Simulation summary

When AcSeBr (space group P21/c) is calculated with r²SCAN, the total magnetic moment is 0.00 μB per formula unit.
When NaIrF6 (space group R-3) is calculated with GGA-PBEsol (remark: doubtful: it relaxed to a cell whose proportions differ from the given one's by over 8%; other calculations of this phase find no net moment), the total magnetic moment is 2.0 μB per formula unit.
When α-MnS is calculated with r2SCAN+rVV10, the total magnetic moment is 0.00 μB per formula unit.
When Mg5As2Te2 (space group P-3m1) is calculated with r2SCAN+rVV10, the total magnetic moment is 0.00 μB per formula unit.
We ran GGA-PBEsol on Ba4SrNiBi2 (space group Pbam) and found that its total magnetic moment is 0.00 μB per formula unit.
We ran WC on TiIrCoAl (space group F-43m) (remark: other calculations of this phase find no net moment) and found that its total magnetic moment is 0.99 μB per formula unit.
We ran r2SCAN+U on NiMoO4 (space group Cmcm) and found that its total magnetic moment is 0.00 μB per formula unit.
When α-VIr (space group Cmmm) is calculated with r²SCAN (remark: in its own antiferromagnetic order), the total magnetic moment is 0.00 μB per formula unit.
We ran r²SCAN on ScFeC2 (space group Amm2) and found that its total magnetic moment is 0.00 μB per formula unit.
When CsHf3Bi4As (space group P6/mmm) is calculated with r²SCAN, the total magnetic moment is 0.00 μB per formula unit.
We ran r²SCAN on Ca4RhSb (space group C2/c) and found that its total magnetic moment is 0.22 μB per formula unit.
When Lu3CSb (space group Pm-3m) is calculated with r²SCAN, the total magnetic moment is 0.00 μB per formula unit.